Ca2LaGa6 [P6/mmm] by r2SCAN meta-GGA → mean Ca Bader volume 15.3 Å3, mean La Bader volume 24.3 Å3, mean Ga Bader volume 25.8 Å3
Ba3NiAu [C2/m] by r2SCAN+rVV10 → magnetic moment per atom 0.00 μB per atom
Zr12AlSn3 [P4/mmm] by r2SCAN meta-GGA → ωp 3.11 eV, rms electron group velocity at EF 3.08 ×10⁵ m/s, ρ0λ product 17.4 ×10⁻¹⁶ Ω m², smallest intraband plasma frequency 2.77 eV, ωp,max 3.26 eV, product of bulk resistivity and mean free path (ρ0λ) along the optimal axis 16.0 ×10⁻¹⁶ Ω m²
zavaritskite (bismuthyl fluoride) by r2SCAN meta-GGA → incompressibility 101 GPa
Cu3 Ni1 Ti2 [Fddd] by r2SCAN meta-GGA → spectral position of the reflectivity minimum 620 nm, reflectivity at the dip 52 %
Cs2 Nb3 Np1 O12 [R-3m] by r2SCAN shifted to the HSE06 gap → zero-frequency electronic refractive index 2.14, high-frequency dielectric constant ε∞ 4.58, n at 589 nm 2.23, Δn (long-wavelength limit) 0.053, 589 nm birefringence 0.051, direct absorption onset at α = 1 μm⁻¹ 3.44 eV
Lu1 Na1 P2 Se6 [P-31c] by r2SCAN+rVV10 → basal-plane hole effective mass 2.8 mₑ, mh* along c 2.5 mₑ
Ca3 Li4 Mn2 N6 [C2/m] by r2SCAN shifted to the HSE06 gap → zero-frequency electronic refractive index 2.97, high-frequency dielectric constant ε∞ 8.80, n at 589 nm 2.69, Δn (long-wavelength limit) 0.945, 589 nm birefringence 0.915, direct absorption onset at α = 1 μm⁻¹ 1.31 eV
Bi2 O6 Sr1 [P-31m] by evGW0 → theoretical bandgap 3.32 eV [experimental value: optical gap 1.93 eV (diffuse reflectance)]
Y2IrSi2, (100) film, about 13 Å thick (on the ordered crystal's own axes), with Sc for the outermost Y by r2SCAN meta-GGA → electronic density of states near the Fermi level (within about 0.2 eV) 0.589 states/eV per atom
perovskite caesium calcium fluoride, Ca-on-Cs antisite by r2SCAN with HSE06 band edges → PL FWHM (300 K, hole capture, initial charge 0) 0.77 eV
zirconium triselenide [P21/m] by vdW-DF2 → formation energy -1.03 eV/atom
Br2 Hf1 I4 In2 [C2/m] by r2SCAN+rVV10 → zz component of the Br electric-field-gradient tensor in its principal axis system 10.1 ×10²¹ V/m², EFG asymmetry (Br) 0.08, magnitude of the Br quadrupole coupling constant 75.2 MHz, highest zero-field quadrupole resonance frequency of the Br nuclei 37.7 MHz
Au5 Fe1 [Cmmm] by PET-OMat-S (machine-learned potential) (remark: not the ground state) → lowest optical phonon frequency at Γ (imaginary shown as negative) 57.69 1/cm
As1 Ba1 Bi1 O6 [P312], for T = 600 K by r2SCAN meta-GGA → ω at 50% κph accumulation (100 nm grains) 59 1/cm, ω at 90% κph accumulation (100 nm grains) 164 1/cm
RbICl2 [R-3m] by r2SCAN+rVV10 → energy separation between the two highest valence bands 0.36 eV
AlScN (86.7% Al) [P63mc], random alloy by r2SCAN meta-GGA → energy of mixing 58.5 meV per atom, enthalpic interaction parameter 1.012 eV per shared site, ρ 3.31 g cm⁻³, (V − V_Vegard)/V_Vegard 0.6 %
Au1 Ir4 Pd1 Zn6 [I4/mmm], +1% axial strain in the [001] direction by GGA-PBEsol → lowest optical phonon frequency at Γ (imaginary shown as negative) 63.44 1/cm
C26H20N4O18Tb2 [P-1], (001) surface, ending in O (out of HO) over HN (out of H2N), H (out of H2N), C, C, H (out of HO) and C by r2SCAN+rVV10 → Δz of surface O (positive away from the slab center) -1.08 Å
Ca1 Ru2 Si2 [Fddd] by r2SCAN meta-GGA → CIELAB lightness 70, a* 0.00, CIE b* -2, CIE 1976 a,b chroma 2
Pb1 Ti5 [Cmmm], +1% (001) biaxial strain by r2SCAN meta-GGA → average volume per atom 18.4 Å³ per atom
Fe2 Nb1 Pt9 [P4/mmm] by r2SCAN meta-GGA → magnitude of the spin contribution to the iron magnetic moment in the presence of SOC 3.60 Bohr magnetons
SrAg2NpCl8 [P-1] by r2SCAN+rVV10 → electron DOS effective mass 11 mₑ, conduction-band effective DOS at 300 K 8.7e+20 cm⁻³, gap to the next-higher conduction band in the same spin channel 0.08 eV, ΔE from CBM to opposite-spin CBM 0.57 eV, hole effective mass 4.5 mₑ, hole DOS effective mass 5.5 mₑ
Ga2 Mn1 Mo1 O8 [Cmmm] by r2SCAN+U → elastic constant C11 578 GPa, elastic constant C12 29.2 GPa, elastic constant C13 132 GPa, elastic constant C22 271 GPa, elastic constant C23 140 GPa, elastic constant C33 485 GPa